First-principles data

compound  symmetry  theory  result
CaFe2O(BO3)2  R32  r2SCAN+U  energy above hull 73 meV/atom; density 2.78 g/cm³
Al7NP6  I-4m2  PBEsol  transverse speed of sound in a polycrystal 4.439 km/s; elastic Debye temperature 555.8 K